| crystal | symmetry | functional | remark | calculated band gap in one spin channel [eV] |
|---|---|---|---|---|
| Mn3Rh3Se8 | R-3m, #166 | hybrid DFT (HSE06) | - | 1.42 |
| Sr3Al2HfO9 | P-3m1, #164 | hybrid DFT (HSE06) | - | 7.09 |
| BaGd2CrO5 | Immm, #71 | hybrid DFT (HSE06) | - | 3.60 |
| La8CoMn7O24 | Pm-3m | hybrid DFT (HSE06) | - | 3.91 |
| USeF | P-6m2, #187 | hybrid DFT (HSE06) | - | 2.49 |
| Ti2VO5 | Cmcm, #63 | hybrid DFT (HSE06) | - | 5.43 |
| Rb2SrCu3F12 | C2/m, #12 | hybrid DFT (HSE06) | - | 2.23 |
| LaAm4N5 | I4/m | hybrid DFT (HSE06) | - | 1.63 |
| quadruple perovskite SmCu3Mn4O12 | Im-3 | hybrid DFT (HSE06) | 4f levels left out | 3.34 |
| Sc3Br7Cl | Cm, #8 | hybrid DFT (HSE06) | - | 3.83 |
| TlCu6O8I | Fm-3m, #225 | hybrid DFT (HSE06) | - | 2.55 |
| FeP2O7 | P2_1/m, #11 | hybrid DFT (HSE06) | - | 8.01 |
| 6H-perovskite Ba3SmIr2O9 | - | hybrid DFT (HSE06) | 4f levels left out | 1.39 |
| RbCr2SnO8 | C2/m | hybrid DFT (HSE06) | - | 4.42 |
| Co6GeSi | P4/mmm | hybrid DFT (HSE06) | - | 0.92 |
| NaCe3Br8 | R-3m, #166 | hybrid DFT (HSE06) | - | 5.07 |